Crystal	Symmetry	Theory	Remark	Result
CrF2	P42/mnm	DFT (PBE)	not the ground state	net moment per formula unit 0.00 μB
Ti$_3$AsH	Cmcm	r2SCAN meta-GGA	-	magnetic moment 0.00 μB/formula unit
Tl2MgCl2F2	I4/mmm	r2SCAN+rVV10	-	total spin moment 0.00 μB per formula unit
BaLaFe2O6	Fm-3m	DFT-LDA	other calculations of this phase find no net moment	total magnetic moment per formula unit 6.09 μB
Mn2NiAl3	P4/mmm	rev-vdW-DF2+SOC	other calculations of this phase find no net moment	total magnetic moment 4.57 μB per formula unit
V$_2$OCl$_2$	P$\bar{3}$m1	r2SCAN+rVV10	-	magnetic moment 0.00 μB per formula unit
CaCoCl$_4$	Cmcm	r2SCAN+U+rVV10	-	net magnetic moment per f.u. 0.00 μB
Sr$_3$AgO$_4$	Pm$\bar{3}$m	r2SCAN meta-GGA	-	total magnetic moment per formula unit 0.00 μB
FePt$_2$Ni	P4/mmm	revPBE	-	net magnetic moment 4.82 μB/formula unit
Ca$_4$MnCoTa$_2$O$_{12}$	P$\bar{1}$	DFT (PBEsol)	another spin order may be lower	magnetic moment per formula unit 3.99 μB
U$_5$Sb$_4$	P6$_3$/mcm	r2SCAN+rVV10	the magnetic order is undecided	magnetic moment per formula unit 18.19 μB
Ti$_2$FeIrCo$_2$Al$_2$	P$\bar{4}$m2	MS-B86bl	-	net magnetic moment 1.00 μB per formula unit
Ag$_2$ZnSiO$_4$	Pc	HSE06 hybrid DFT	-	total magnetic moment 0.00 μB/formula unit
Ag$_3$PbRu$_4$O$_{12}$	R3m	r2SCAN meta-GGA	-	net moment per formula unit 0.52 μB
Li$_2$FeVO$_4$	P1	r2SCAN+U	-	total magnetic moment 0.00 μB per formula unit
rock salt ScN	Fm$\bar{3}$m	HSE06 hybrid DFT	-	total magnetic moment per formula unit 0.00 μB
Pt4Si	R-3m	r2SCAN meta-GGA	-	magnetic moment 0.00 μB/formula unit
Pu$_3$Sn	P4mm	HSE03	-	magnetic moment 0.00 μB per formula unit
FeMn	Pm$\bar{3}$m	r2SCAN+SOC	doubtful; other calculations of this phase find no net moment	net moment 4.97 μB/formula unit
YSeF	Cmcm	r2SCAN meta-GGA	-	total magnetic moment 0.00 μB per formula unit
tetragonal Au12Bi16CeLa11	P-4, #81	HSEsol	-	total magnetic moment 1.00 μB/formula unit
Cu$_2$MoO$_4$F$_2$	Pbcn	r2SCAN meta-GGA	-	magnetic moment per formula unit 0.00 μB
KCr3MnH12	P1	r2SCAN meta-GGA	-	net moment per formula unit 0.00 μB
Ti$_4$CN$_3$	Pm$\bar{3}$m	r2SCAN meta-GGA	-	net moment 0.00 μB/formula unit